RbCsF3 [Cm, No. 8] by r²SCAN + SOC => MAE per unit volume 0.012 MJ/m³, E_MAE 0.0042 meV per magnetic atom, spin part of the magnetisation 0.10 T
FeTlS2 [C2/m, No. 12] by r²SCAN + SOC => MAE per unit volume 0.18 MJ/m³, E_MAE 0.11 meV per magnetic atom
IrCo2Ta [I-4m2, No. 119] by r²SCAN + SOC => MAE per unit volume -5.24 MJ/m³, E_MAE -0.87 meV per magnetic atom, spin part of the magnetisation 0.58 T
IrNi5 [P-62m, No. 189] by r²SCAN + SOC => MAE per unit volume -11.8 MJ/m³, E_MAE -0.83 meV per magnetic atom, spin part of the magnetisation 0.80 T
CrMnRu4 [Amm2] by r²SCAN + SOC => MAE per unit volume 1.14 MJ/m³, E_MAE 0.28 meV per magnetic atom
MgAgF6 [P-1, No. 2] by r²SCAN + SOC => MAE per unit volume 0.36 MJ/m³, E_MAE 0.22 meV per magnetic atom
Y6CrSb2 [P-62m] by r²SCAN + SOC => MAE per unit volume -0.14 MJ/m³, E_MAE -0.22 meV per magnetic atom
Fe2YAsN [Cmcm, No. 63] by r²SCAN + SOC => MAE per unit volume 0.74 MJ/m³, E_MAE 0.16 meV per magnetic atom
Cu2Pd6Mn [C2/m, No. 12] by r²SCAN + SOC => MAE per unit volume 0.29 MJ/m³, E_MAE 0.23 meV per magnetic atom, magnetic hardness parameter 1.26, theoretical maximum energy product 45 kJ/m³, spin part of the magnetisation 0.48 T
FeCa2N2 [C2/m, No. 12] by r²SCAN + SOC => MAE per unit volume 0.38 MJ/m³, E_MAE 0.19 meV per magnetic atom
RhNiCo6 [P-6m2, No. 187] by r²SCAN + SOC => MAE per unit volume 0.41 MJ/m³, E_MAE 0.033 meV per magnetic atom, magnetocrystalline anisotropy field μ₀H_A 0.64 T, magnetic hardness parameter 0.44, theoretical maximum energy product 506 kJ/m³, spin part of the magnetisation 1.63 T
IrVTi2 [P4/mmm, No. 123] by r²SCAN + SOC => MAE per unit volume 0.62 MJ/m³, E_MAE 0.23 meV per magnetic atom
Mn2LaPN [Cmcm, No. 63] by r²SCAN + SOC => MAE per unit volume 0.28 MJ/m³, E_MAE 0.067 meV per magnetic atom
GaRh4Cr3 [I4/mmm, No. 139] by r²SCAN + SOC => MAE per unit volume -2.18 MJ/m³, E_MAE -0.49 meV per magnetic atom
AuPdMn2 [Pmmm, No. 47] by r²SCAN + SOC => MAE per unit volume 0.66 MJ/m³, E_MAE 0.13 meV per magnetic atom
TlZnCrF6 [P312] by r²SCAN + SOC => MAE per unit volume 0.013 MJ/m³, E_MAE 0.012 meV per magnetic atom, spin part of the magnetisation 0.24 T
MnTi3Se6 [R-3] by r²SCAN + SOC => MAE per unit volume -0.45 MJ/m³, E_MAE -0.59 meV per magnetic atom, spin part of the magnetisation 0.17 T
ZnFeCaP [P4/nmm, No. 129] by r²SCAN + SOC => MAE per unit volume 0.28 MJ/m³, E_MAE 0.13 meV per magnetic atom
Mg2TaVO6 [R3] by r²SCAN + SOC => MAE per unit volume 0.040 MJ/m³
Sc2Mn2Co15 [R-3m] by r²SCAN + SOC => MAE per unit volume 0.82 MJ/m³, E_MAE 0.071 meV per magnetic atom, magnetocrystalline anisotropy field μ₀H_A 1.3 T, magnetic hardness parameter 0.65, theoretical maximum energy product 481 kJ/m³, spin part of the magnetisation 1.55 T
RhPt6Cu [P4/mmm] by r²SCAN + SOC => MAE per unit volume 4.99 MJ/m³, E_MAE 3.7 meV per magnetic atom, magnetocrystalline anisotropy field μ₀H_A 49 T, magnetic hardness parameter 9.75, theoretical maximum energy product 13 kJ/m³, spin part of the magnetisation 0.26 T
Mg2Al3CrS8 [R-3m] by r²SCAN + SOC => MAE per unit volume -0.014 MJ/m³, E_MAE -0.022 meV per magnetic atom
Al4Ir5Fe [P4/mmm, No. 123] by r²SCAN + SOC => MAE per unit volume 1.73 MJ/m³, E_MAE 1.5 meV per magnetic atom, magnetocrystalline anisotropy field μ₀H_A 12 T, magnetic hardness parameter 3.92, theoretical maximum energy product 28 kJ/m³, spin part of the magnetisation 0.38 T
Au2PdMn [P4/mmm, No. 123] by r²SCAN + SOC => MAE per unit volume -6.35 MJ/m³, E_MAE -2.6 meV per magnetic atom, spin part of the magnetisation 0.81 T
Co4MnS8 [C2/m] by r²SCAN + SOC => MAE per unit volume 0.068 MJ/m³, E_MAE 0.086 meV per magnetic atom, spin part of the magnetisation 0.19 T
Mn2Mo [Fd-3m, No. 227] by r²SCAN + SOC => MAE per unit volume -2.47 MJ/m³, E_MAE -0.32 meV per magnetic atom
Au2PdCr [Fm-3m, No. 225] by r²SCAN + SOC => MAE per unit volume 3.33 MJ/m³, E_MAE 1.4 meV per magnetic atom
Mn2Ba2OSe2F2 [I4/mmm, No. 139] by r²SCAN + SOC => MAE per unit volume 0.094 MJ/m³, E_MAE 0.053 meV per magnetic atom
Fe3F8·2H2O [P-1, No. 2] by r²SCAN + SOC => MAE per unit volume 0.55 MJ/m³, E_MAE 0.21 meV per magnetic atom, magnetocrystalline anisotropy field μ₀H_A 5.2 T, magnetic hardness parameter 3.12, theoretical maximum energy product 14 kJ/m³, spin part of the magnetisation 0.27 T
RuAg3Br2F6 [C2/m, No. 12] by r²SCAN + SOC => MAE per unit volume 0.25 MJ/m³, E_MAE 0.34 meV per magnetic atom